With r2SCAN, we obtain for CuTa2O6 (space group P42/mnm) a unit cell volume of 204.7 Å³, a number of formula units Z of 2 and a volume per atom of 11.37 Å³.